HSE06 with spin–orbit coupling run on Zr3N4 [Pnma], electrons finished: maximum power factor divided by relaxation time at 300 K = 16 ×10¹⁰ W/(m K² s), maximum power factor divided by relaxation time at 600 K = 23 ×10¹⁰ W/(m K² s), maximum power factor divided by relaxation time at 900 K = 27 ×10¹⁰ W/(m K² s)